With PET-OMAD-S (machine-learned potential), we obtain for Pb$_3$SrTe$_4$ [#221] a volume of the unit cell (Z = 1) of 273.7 Å³.
With DFT-r2SCAN, we obtain for gamma-Fe (remark: not the ground state; doubtful) a cell volume of 48.86 Å³ and a number of atoms in the cell of 4.